Calculated properties

Q: What does r2SCAN meta-GGA give for beta-Nb2C?
A: The magnetic moment is 0.00 μB/formula unit.

Q: What does r²SCAN+rVV10 give for Cr2S3 (Pnma)?
A: The magnetic moment is 0.00 μB/formula unit.

Q: What does HSE06 hybrid DFT give for Al2SnO4 (Ama2)?
A: The magnetic moment is 0.00 μB/formula unit.

Q: What does vdW-DF3-opt2 give for Sn3TeS2 (P-3m1)?
A: The magnetic moment is 0.00 μB/formula unit.

Task: estimate the DFT-LDA result for V3S4Se2 (P-3m1) (remark: doubtful).
Answer: magnetic moment 0.00 μB/formula unit

Q: What does r²SCAN+rVV10 give for Ag2PbAl2Sn3S8 (P21)?
A: The magnetic moment is 0.00 μB/formula unit.

Task: estimate the r²SCAN+D4 result for P4O6S4 (I-4c2).
Answer: magnetic moment 0.00 μB/formula unit

Q: What does HSEsol give for LiFeI4 (P2/m) (remark: another spin order may be lower)?
A: The magnetic moment is 5.00 μB/formula unit.

Task: estimate the TASK result for BaCo2Cl6 (P-31m) (remark: another spin order may be lower).
Answer: magnetic moment 6.00 μB/formula unit

Q: What does r²SCAN+U give for YTi2O5 (Pmn21)?
A: The magnetic moment is 0.00 μB/formula unit.

Q: What does r2SCAN meta-GGA give for LiCu2NiS4 (I-42m)?
A: The magnetic moment is 1.17 μB/formula unit.

Q: What does DFT (PBEsol) give for L12 FePd3 (Pm-3m)?
A: The magnetic moment is 4.31 μB/formula unit.

Q: What does r2SCAN meta-GGA give for K3MgH5 (P4/mmm)?
A: The magnetic moment is 0.00 μB/formula unit.

Task: estimate the r²SCAN+rVV10 result for Ra5Sb4Te3 (P-3m1).
Answer: magnetic moment 0.00 μB/formula unit

Task: estimate the rVV10 result for CuFeSe2 (P-42m) (remark: in its own antiferromagnetic order).
Answer: magnetic moment 0.00 μB/formula unit

Task: estimate the PBEsol+SOC result for rhombohedral HoOF (remark: other calculations of this phase find no net moment).
Answer: magnetic moment 3.88 μB/formula unit